DFT results

V4W2Al3 (P-1) | DFT-r2SCAN | lightness (L*) 78 | a* coordinate in CIELAB color space 0.00 | b* coordinate in CIELAB colour space 0.00 | C* value in CIELAB color space 1
Rb2UO4 (I4/mmm) | DFT-r2SCAN | cell volume per atom 19.0 Å3/atom
BaNd2ZnS5 (I4/mcm) | DFT-r2SCAN | occupied S 3p band centre relative to the VBM -2.15 eV
NiPd4AlP (P4/mmm) | DFT-r2SCAN | real part of the relative permittivity at 633 nm -11 | imaginary relative permittivity (2nk) at 633 nm 24
rubidium barium copper selenide (Rb6Ba4Cu12Se13) (Im-3) | r2SCAN+rVV10 | dE_g/dP 83.1 meV/GPa | theoretical ∂E_g/∂(ln V) -3.16 eV | theoretical slope of the minimum direct gap vs. ln(V/V_0) -3.16 eV | incompressibility K 38.0 GPa
σ-Ta2Al (P42/mnm), -2.4% biaxial strain in the (001) plane | DFT-PBEsol | cell volume per atom 16.2 Å3/atom
largely disordered CrSr on amorphous ZrO2 with 4.5 O/nm² between them | r2SCAN with HSE06 band edges (remark: a learned potential made the glass; doubtful) | p-SBH 4.442 eV
SrAgTeF (P4/nmm) | DFT-r2SCAN | G-modulus 23.1 GPa | Young modulus 60.4 GPa | lateral contraction ratio ν 0.30 | ρ 6.24 g/cm³ | incompressibility K 50.8 GPa | A_U 0.46
neodymium tungsten nitride (NdWN3) (Pca2_1) | DFT-r2SCAN | cell volume per atom 12.7 Å3/atom
GaAl3P3As (Pm) | DFT-r2SCAN | G_H 51.21 GPa | polycrystalline Young's modulus (Hill) 128.2 GPa | ν (Hill average) 0.252 | Vickers hardness H_V from an empirical formula 7.733 GPa | isotropic aggregate V_P 7.007 km s⁻¹
Na5GeAs3 (P21/c) | DFT-r2SCAN | K_0 29 GPa
ScTiCoNi intermetallic (F-43m) | DFT-r2SCAN | ħω_p 3.91 eV | rms Fermi velocity ⟨v_F²⟩^(1/2) 2.94 ×10⁵ m/s | ρ_0 × λ 11.0 ×10⁻¹⁶ Ω m² | spin polarization of the current 57 %
BaSr3Sb2O (I4mm) | r2SCAN+rVV10 | energy above the convex hull 0.0 meV per atom | cohesive energy of the solid 4.22 eV per atom | ρ 4.96 g/cm³ | formation energy per atom including spin-orbit coupling -1.866 eV per atom
tungsten molybdenum sulfide (WMoS4) (P-3m1) | HSE06 + SOC | S_a (undoped, 900 K) -99 μV/K
C6H18N8O6Te2 (P-1) | DD-PBE0 | theoretical smallest direct gap 4.372 eV
La3NiBi intermetallic (Pnma) | r2SCAN+rVV10 | principal component of the electric field gradient at the nickel site 19.4 ×10²¹ V/m² | Ni quadrupolar asymmetry parameter η_Q 0.19 | magnitude of C_Q(Ni) 76.0 MHz | highest zero-field quadrupole resonance frequency of the Ni nuclei 38.2 MHz | principal component of the electric field gradient at the bismuth site -8.98 ×10²¹ V/m² | Bi quadrupolar asymmetry parameter η_Q 0.76
Fe6CoPt2 (I4/mmm) | DFT-r2SCAN | enthalpy of formation -0.18 eV per atom
Mg6Se2STe3 (P31m) | PET-MAD-S 1.6 (machine-learned potential) | v_t (polycrystal) 2.104 km s⁻¹ | Debye temperature from elastic wave velocities 228.5 K
Hg2Zn3Se4Te (R3m), +1% (0001) biaxial strain | Stillinger-Weber (force field) | lowest Γ-point phonon frequency excluding acoustic modes (imaginary reported as negative) 30.82 cm^-1
lithium iron chromium oxide (Li5Fe5Cr2O12) (C2) | r2SCAN+U | K_0 152 GPa
URuSn intermetallic (P-62m) | DFT-r2SCAN | magnitude of the U spin magnetic moment with spin-orbit coupling 1.76 μB
Cs3U2SCl10 (I4/mmm) | r2SCAN+U | energy above the convex hull 60 meV per atom | ρ 3.55 g/cm³
lead selenide (PbSe2) (Pnnm) | DFT-HSE06 | median ħω of optical transitions 4.292 eV
C11H7N (P2_1), biaxially strained by +2.25% in the (001) plane, cell otherwise fixed | rVV10 | directional harmonic mean hole mass ⟨1/m_h*⟩⁻¹ 2.990 m0 | energy relative to the unstrained structure 0.773 meV per atom | ⟨σ_∥⟩ (tension positive) 0.512 GPa
Hf3NbC2N2 (R-3m) | DFT-r2SCAN | wavelength of the dip in reflectivity 460 nm | reflectivity at the dip 18 %
TaZr2Mo5 (I4/mmm) | HISS | D(E) averaged from about 0.2 eV below to about 0.2 eV above E_F 0.713 states/eV per atom
scandium sulfide (Sc3S4) (I4/mmm) | PET-MAD-S 1.6 (machine-learned potential) | lowest Γ-point phonon frequency excluding acoustic modes (imaginary reported as negative) 139.0 cm^-1
MgZnAl4 intermetallic (Cmc2_1) | DFT-r2SCAN | density of electronic states at ε_F 0.35 per eV per atom
lanthanum iridium silver germanide (La2Ir3AgGe4) (P-4m2) | DFT-HSE06 | theoretical bandgap energy 0.00 eV
Ni(NO3)3 (Ima2) | r2SCAN+U | d ln μ/d ln V of the magnetic moment μ 1.34 | incompressibility K 25.1 GPa
Cu2ZnSiSe2S2 (Fmm2), conduction-band electrons | r2SCAN + SOC | thermopower S with 1e+18 carriers/cm³ at room temperature -285 μV/K | thermopower S with 1e+19 carriers/cm³ at room temperature -116 μV/K | thermopower S with 1e+20 carriers/cm³ at room temperature -46 μV/K
K2NpBr2Cl4 (C2/m) | DFT-HSE06 | theoretical bandgap energy 3.39 eV